Computed values

crystal & symmetry & theory & result \\
\hline
HfNb2Si & No. 82 & r²SCAN & conventional cell volume (Z = 8) 572.8 Å³; volume per atom 17.90 Å³ \\
Cl6CsLuRa & No. 7 & GGA-PBE & unit cell volume (Z = 2) 639.5 Å³ \\
γ′-Fe3NPt & - & MACE-MPA-0 (machine-learned potential) & unit cell volume (5 atoms) 56.57 Å³ \\
BaCoO5Pb2 & No. 140 & r²SCAN & cell volume (Z = 4) 565.6 Å³ \\
AlAs6Ga3In2 & No. 5 & PET-MAD-S 1.6+D3(BJ) (machine-learned potential) & volume of the conventional unit cell (Z = 2) 580.6 Å³ \\
GaOs2W & No. 123 & PET-OMAD-S (machine-learned potential) & volume of the unit cell (4 atoms) 57.03 Å³ \\
Ag8Ni & No. 139 & r²SCAN & unit cell volume 296.7 Å³; number of atoms in the cell 18 \\
CdInGaTe4 & P222 & PBEsol+D3(BJ) & unit-cell volume (Z = 1) 220.1 Å³ \\
Al3AuIr2Zr3 & No. 189 & r²SCAN & conventional cell volume (Z = 1) 159.6 Å³ \\
In2SiS & R-3m & r²SCAN+SOC & cell volume V (hexagonal axes) 261.4 Å³; number of formula units Z 3; volume per atom 21.78 Å³ \\
rock-salt GaP & - & r²SCAN & unit cell volume 134.0 Å³; number of formula units Z 4 \\
CdMg3O6Zn2 & No. 8 & GGA-PBEsol & unit-cell volume 244.8 Å³; number of formula units Z 2 \\
AgCu7 & No. 225 & HSE06 & unit cell volume (32 atoms) 408.5 Å³ \\
Hg3Zn2SeTe4 & Cm & Stillinger-Weber (force field) & volume of the unit cell 604.5 Å³; number of formula units Z 2; volume per atom 30.22 Å³ \\
C5Hf3NZr3 & No. 157 & GGA-PBEsol & volume of the conventional unit cell (12 atoms) 147.8 Å³; volume per atom 12.32 Å³ \\
S8Sc3Y & No. 1 & r²SCAN & unit cell volume 246.1 Å³; number of atoms in the cell 12 \\